First-principles data

We ran PET-MAD-S 1.6 (machine-learned potential) on La5TlSe2S2 (Cm) and found that its formation energy is -1.96 eV/atom.
When KScGe2Br8 (#2) is calculated with r²SCAN with spin–orbit coupling, the valence spin splitting is 0.00 meV, the valence spin splitting coefficient α is 0.00 eV Å, the conduction spin splitting is 0.00 meV and the conduction spin splitting coefficient α is 0.00 eV Å.
We ran r²SCAN on RhPt2Zn8 (#71) and found that its interband ε2 (3 eV) is 12 and its interband ε2 (5 eV) is 8.3.
We ran r²SCAN on Ti5RhPt2 (#115) and found that its states at the Fermi level is 0.67 per eV per atom.